Computed values

| formula | symmetry | method | density of states at the Fermi level [per eV per atom] |
|---|---|---|---|
| EuNi₂Cu₃ | P6/mmm, no. 191 | r2SCAN meta-GGA | 0.94 |
| Sc₁₁Ag₄Al₉ | Cmmm, no. 65 | r2SCAN meta-GGA | 0.55 |